DFT results

P6/mmm niobium diboride (101̄1) covered by Fm3̄m aluminum(111), lattice match 2 was studied in r2SCAN+rVV10, where its work of separation equals 2.23 J/m², its shortest distance across equals 2.23 Å and its contact potential equals -0.417 eV.